Task: estimate the r2SCAN result for YZrAs$_2$ (space group P4/mmm).
Answer: distance to the convex hull 69 meV per atom, cohesive energy 5.39 eV atom⁻¹, density of states at the Fermi level 0.36 per eV per atom, bare electronic specific heat coefficient γ 3.40 mJ/(mol K²) and theoretical density 6.16 g/cm3

Task: estimate the PBEsol+DMFT result for Ni$_3$Sn$_2$Sb (space group P4/mmm).
Answer: Sommerfeld constant 6.024 mJ/(mol K²)

Q: What does r2SCAN give for Hf$_2$Ge (space group I4/mcm)?
A: The isochoric heat capacity C$_V$ at T = 50 K is 24.0 J/(mol K), the isochoric heat capacity C$_V$ at T = 100 K is 51.6 J/(mol K), the isochoric heat capacity C$_V$ at T = 200 K is 67.5 J/(mol K), the isochoric heat capacity C$_V$ at T = 298 K is 71.4 J/(mol K), the isochoric heat capacity C$_V$ at T = 600 K is 74.1 J/(mol K) and the isochoric heat capacity C$_V$ at T = 1000 K is 74.4 J/(mol K).

Task: estimate the r2SCAN result for La$_2$Ni$_4$PtAs$_3$ (space group P-4m2).
Answer: distance to the convex hull 79 meV per atom, cohesive energy 4.91 eV atom⁻¹, density of states at the Fermi level 0.71 per eV per atom, bare electronic specific heat coefficient γ 16.7 mJ/(mol K²), theoretical density 9.06 g/cm3 and formation energy with SOC -0.825 eV atom⁻¹

Task: estimate the r2SCAN result for Eu$_2$CrH$_6$ (space group Fm-3m).
Answer: distance to the convex hull 5 meV per atom, cohesive energy 2.93 eV atom⁻¹, density of states at the Fermi level 0.46 per eV per atom, bare electronic specific heat coefficient γ 9.72 mJ/(mol K²) and theoretical density 5.95 g/cm3

Q: What does PBEsol give for Cu$_2$TlInSe$_4$ (space group I-4)?
A: The directionally averaged linear coefficient of thermal expansion (CTE) at 300 K is 6.798 10⁻⁶/K, the heat-capacity-weighted average of the mode Grüneisen parameters at 300 K is 0.751, the heat capacity at 300 K under constant pressure is 192.72 J/(mol K) and the third-law entropy at 298.15 K is 330.08 J/(mol K).

Q: What does PBEsol+DMFT give for Ti2Al3 (space group P4/m)?
A: The Sommerfeld constant is 9.645 mJ/(mol K²).

Q: What does r2SCAN give for Zn$_2$GaPN$_4$ (space group I-4)?
A: The isochoric heat capacity C$_V$ at T = 50 K is 15.2 J/(mol K), the isochoric heat capacity C$_V$ at T = 100 K is 49.6 J/(mol K), the isochoric heat capacity C$_V$ at T = 200 K is 99.2 J/(mol K), the isochoric heat capacity C$_V$ at T = 298 K is 132.8 J/(mol K), the isochoric heat capacity C$_V$ at T = 600 K is 176.0 J/(mol K) and the isochoric heat capacity C$_V$ at T = 1000 K is 190.4 J/(mol K).

Q: What does PBEsol+DMFT give for the (110) facet of V$_2$FeNiSn$_2$ (space group I-42d) (film thickness 4.1 Å)?
A: The Sommerfeld constant is 56.094 mJ/(mol K²).

Q: What does r2SCAN give for BaTa$_2$As$_2$ (space group I4/mmm)?
A: The distance to the convex hull is 45 meV per atom, the cohesive energy is 5.52 eV atom⁻¹, the density of states at the Fermi level is 0.42 per eV per atom, the bare electronic specific heat coefficient γ is 4.95 mJ/(mol K²), the theoretical density is 9.22 g/cm3 and the formation energy with SOC is -0.781 eV atom⁻¹.

Task: estimate the r²SCAN, harmonic result for Ti$_3$ZnC$_2$ MAX phase (element: Zn, at: M).
Answer: ratio of upper to lower edge energy of the lowest-energy phonon gap with the r2SCAN meta-GGA (taken as 1 if gapless) 1.37, vibrational zero-point energy at the r²SCAN level 67.3 meV per atom, S$_{vib}$(298 K, r2SCAN) 117.0 J/(mol K), lowest phonon frequency at the M point (r2SCAN, negative if imaginary) 80 cm^-1, centroid of the Zn-projected phonon DOS calculated with r2SCAN 104 cm^-1 and mean force constant of Zn (r2SCAN) 50 N/m

Q: What does r²SCAN+U give for MnGa$_2$TeO$_8$ (space group Cmmm)?
A: The isochoric heat capacity C$_V$ at T = 50 K is 18 J/(mol K), the isochoric heat capacity C$_V$ at T = 100 K is 70 J/(mol K), the isochoric heat capacity C$_V$ at T = 200 K is 158 J/(mol K), the isochoric heat capacity C$_V$ at T = 298 K is 212 J/(mol K), the isochoric heat capacity C$_V$ at T = 600 K is 271 J/(mol K) and the isochoric heat capacity C$_V$ at T = 1000 K is 289 J/(mol K).